Simulation summary

r²SCAN gives AlS6Sc2Y (space group R3) (at 300 K) a heat-carrier mean free path (median) of 49 nm, a κ-weighted median phonon speed of 3.2 km/s and a median relaxation time of heat-carrying phonons of 12 ps.

r²SCAN gives ordered MgSn0.5Si0.5N2 (space group I-42m) (at 300 K) a heat-carrier mean free path (median) of 210 nm, a κ-weighted median phonon speed of 4.3 km/s and a median relaxation time of heat-carrying phonons of 41 ps.

r2SCAN+U predicts that CaF4Fe (space group C2/c) (at 300 K) has a heat-carrier mean free path (median) of 9.3 nm, a κ-weighted median phonon speed of 2.7 km/s and a median relaxation time of heat-carrying phonons of 3.1 ps.

r²SCAN predicts that MnInCr4Se8 (space group F-43m) (at 600 K) has a heat-carrier mean free path (median) of 37 nm, a κ-weighted median phonon speed of 2.2 km/s and a median relaxation time of heat-carrying phonons of 15 ps.

r2SCAN+rVV10 gives CsS2Tm (space group R-3m) (at 300 K) a heat-carrier mean free path (median) of 29 nm, a κ-weighted median phonon speed of 1.9 km/s and a median relaxation time of heat-carrying phonons of 14 ps.

r²SCAN predicts that AgOPTh (space group P4/nmm) (at 600 K) (remark: These force constants put the top of the spectrum at 499 cm⁻¹, where frozen waves give 563, so the fit is doubtful) has a heat-carrier mean free path (median) of 4.3 nm, a κ-weighted median phonon speed of 2.2 km/s and a median relaxation time of heat-carrying phonons of 2.6 ps.

r²SCAN predicts that Al2S5SeZn3 (space group R3) (at 600 K) has a heat-carrier mean free path (median) of 91 nm, a κ-weighted median phonon speed of 2.7 km/s and a median relaxation time of heat-carrying phonons of 30 ps.

r²SCAN predicts that C4Sc3 (space group P4/mnc) (at 300 K) has a heat-carrier mean free path (median) of 50 nm, a κ-weighted median phonon speed of 4.4 km/s and a median relaxation time of heat-carrying phonons of 10 ps.

r2SCAN+U predicts that monoclinic LuNiO3 (at 600 K) has a heat-carrier mean free path (median) of 17 nm, a κ-weighted median phonon speed of 2.7 km/s and a median relaxation time of heat-carrying phonons of 5.9 ps.

r²SCAN gives Ba3Te4O11 (space group P-1) (at 300 K) a heat-carrier mean free path (median) of 13 nm, a κ-weighted median phonon speed of 1.6 km/s and a median relaxation time of heat-carrying phonons of 6.0 ps.

r²SCAN predicts that Nb2O8TiZn (space group P2) (at 300 K) has a heat-carrier mean free path (median) of 13 nm, a κ-weighted median phonon speed of 3.1 km/s and a median relaxation time of heat-carrying phonons of 3.8 ps.

r²SCAN predicts that Ac4F2O2S3 (space group P-3m1) (at 600 K) has a heat-carrier mean free path (median) of 11 nm, a κ-weighted median phonon speed of 2.2 km/s and a median relaxation time of heat-carrying phonons of 5.7 ps.